First-principles data

Compound, Symmetry, Theory, Result
Zr6Si2P, #189, DFT-r2SCAN, dNN(Zr–P) 2.65 angstrom; dNN(Zr–Si) 2.77 angstrom
K2Pd(SO4)2, #2, DFT-r2SCAN, dNN(S–O) 1.45 angstrom; dNN(Pd–O) 2.02 angstrom; dNN(K–O) 2.69 angstrom
MgPdPtSn, #216, DFT-r2SCAN, dNN(Mg–Pd) 2.79 angstrom; dNN(Pd–Sn) 2.79 angstrom; dNN(Pt–Sn) 2.79 angstrom
Y2Sc3Ni2, #12, DFT-r2SCAN, dNN(Sc–Ni) 2.58 angstrom; dNN(Y–Ni) 2.81 angstrom
RhCu4Zn, #12, DFT-r2SCAN, dNN(Cu–Zn) 2.53 angstrom; Cu–Cu nearest-neighbor distance 2.54 angstrom; dNN(Rh–Zn) 2.55 angstrom
In2As, #164, r2SCAN+rVV10, dNN(In–As) 2.81 angstrom
Ca2BiTaO6, Cmc21, DFT-r2SCAN, dNN(Ta–O) 1.84 angstrom; dNN(Bi–O) 2.22 angstrom; dNN(Ca–O) 2.32 angstrom
BaAlUO5, C2/c, r2SCAN+U, dNN(Al–O) 1.79 angstrom; dNN(U–O) 2.10 angstrom; dNN(Ba–O) 2.58 angstrom